DFT results

At the r2SCAN and r2SCAN+rVV10 level, C10H26O6P2Sn (space group P-1) shows a highest polar longitudinal frequency of 3129 cm-1. According to r²SCAN, ordered Ga0.5Al0.5Sb (space group I-42d) has a hole mass (harmonic mean over directions) of 0.137 m_e, a shear modulus (Hill average) of 33.56 GPa, a Young's modulus (Hill average) of 83.71 GPa, an energy relative to the P-4m2 structure of -3.15 meV/atom and a Poisson's ratio (Hill average) of 0.247. At the r²SCAN level, MnNi6Zn (space group P4/mmm) shows a formation energy of -0.15 eV/atom. At the r2SCAN+rVV10 level, C14H11Br2N (space group P21) shows a gap slope with pressure of -38.3 meV/GPa, a theoretical gap slope with log volume of 0.43 eV, a theoretical least direct gap slope with log volume of 0.38 eV and a hydrostatic bulk modulus of 11.2 GPa. At the r2SCAN with HSE06 band edges level, a missing silicon atom in ZnAg2SiS4 (space group Pc) (remark: further charges may be stable) shows a zero phonon line (electron capture at charge 0) of 1.55 eV, a relaxation energy (electron capture at charge 0) of 1.75 eV, a mean phonon energy (electron capture at charge 0) of 21 meV and a classical barrier to nonradiative capture (electron capture at charge 0) of 0.01 eV. According to rVV10, an isolated sheet of niobium silver fluoride Nb2AgF12 (space group P-1) (layer count 1) has a cleavage energy of 0.24 J/m2. At the HSE06 level, neutral antisite arsenic on the sulfur sublattice in a sheet of SiAsS (36-atom supercell, referenced to the pure elements) shows a formation energy of 1.95 eV. At the r2SCAN+U level, FeGa2SnO6 (space group P1) shows a bulk modulus of 192 GPa. According to r2SCAN with HSE06 band edges, F on O's site in KNaSmTaO5 (space group P4/nmm) (site 8j at 0.02 0.02 0.67) (remark: further charges may be stable) has a zero phonon line (hole capture at charge 0) of 4.38 eV, a relaxation energy (hole capture at charge 0) of 1.37 eV, a mean phonon energy (hole capture at charge 0) of 70 meV, a lower bound on the Huang Rhys factor (hole capture at charge 0) of 19.6, a classical barrier to nonradiative capture (hole capture at charge 0) of 1.64 eV and an emission peak if radiative (hole capture at charge 0) of 3.00 eV. According to HSE06, the (101) facet of Bi4Sr8OF2 (space group I4/mmm) (terminated by a half layer of SrO, with Sr beneath, from the bulk band edges) has a surface ionization energy of 2.82 eV. According to r2SCAN+U, the aluminum chromium fluoride AlCrF6 (space group P-31c) has a field gradient Vzz (Al) of -0.40 ×10²¹ V/m², a field gradient's asymmetry (Al) of 0.00, a quadrupole coupling size (Al) of 1.43 MHz, a highest NQR line (Al) of 0.430 MHz, a field gradient Vzz (Cr) of -0.29 ×10²¹ V/m² and a field gradient's asymmetry (Cr) of 0.00. According to r²SCAN, FrAlF4·2H2O (space group C2/c) has a hole mass (at 11° from [101]) of 6.3 m_e, a hole mass (along b) of 15 m_e and a hole mass (at 6° from [10−1]) of 32 m_e. At the HSE06 level, the fluorine-phosphorus pair (F_O–P_Si) in zirconium(IV) silicate (space group I41/amd) shows a metastable transition level above valence band (+2/+1) of 4.49 eV, a metastable transition level below conduction band (+2/+1) of 1.96 eV, a metastable transition level above valence band (+1/0) of 3.22 eV, a metastable transition level below conduction band (+1/0) of 3.23 eV, a metastable transition level above valence band (-1/-2) of 5.30 eV and a metastable transition level below conduction band (-1/-2) of 1.15 eV. According to r²SCAN, Y5Pt2Bi (space group I4/mcm) has a permittivity at 633 nm (ε1) of -1.8 and a permittivity at 633 nm (ε2) of 13. At the TM level, ordered Ti0.5Hf0.5N (space group R-3m) shows a volume of 10.6 Å³/atom. According to HSE06, YSc2AlS6 (space group R3) has a theoretical band gap of 2.75 eV.